Simulation summary

DFT-PBEsol predicts that Al substituting for Ga (site 1 of 2) in InGa6P7 in R3 (16.7% Al) has a calculated width of the largest electronic gap close to E_F of 1.514 eV and a calculated energy gap between occupied and unoccupied states of 1.514 eV.